Computed values

orthorhombic Ti6MoAl5 [Cmmm] by r2SCAN meta-GGA => cell volume V 382.5 Å³, number of atoms in the cell 24
tetragonal La7O8Te2 [I4/mmm] by r2SCAN+D4 => cell volume V 784.0 Å³, number of atoms in the cell 34